Simulation summary

Formula, Space group, System, Method, Remark, Result
NaZn2GaSe4, I-42m, -, ensemble Monte Carlo (on r2SCAN's valleys corrected by HSE06), -, "electron v_avg from x = 0 to 50 nm under an applied field of 100 kV/cm 2.64 10⁷ cm/s; v_drift (electrons, F = 100 kV/cm) 1.02 10⁷ cm/s"
chalcopyrite MgSnP₂, -, "bands: hse06, direction: fastest, kelvin: 300, field: 100, length: 50, height: 0.55", "ensemble Monte Carlo (on r2SCAN's valleys corrected by HSE06, with an input set by hand)", with an input chosen by hand, electron v_avg from x = 0 to 50 nm under an applied field of 100 kV/cm 2.85 10⁷ cm/s; electron mobility parallel to the electric field (Monte Carlo) 1400 cm² V⁻¹ s⁻¹
CuHgZnAlTe4, I-4, "bands: hse06, direction: fastest, kelvin: 300, field: 100, length: 50, height: 0.6", "ensemble Monte Carlo (on r2SCAN's valleys corrected by HSE06, with an input set by hand)", with an input chosen by hand, electron v_avg from x = 0 to 50 nm under an applied field of 100 kV/cm 4.26 10⁷ cm/s; electron mobility parallel to the electric field (Monte Carlo) 1700 cm² V⁻¹ s⁻¹
CsLaZnTe₃, Cmcm, -, ensemble Monte Carlo (on r2SCAN's valleys corrected by HSE06), with couplings borrowed from higher states, "electron v_avg from x = 0 to 50 nm under an applied field of 100 kV/cm 0.69 10⁷ cm/s; v_drift (electrons, F = 100 kV/cm) 0.64 10⁷ cm/s"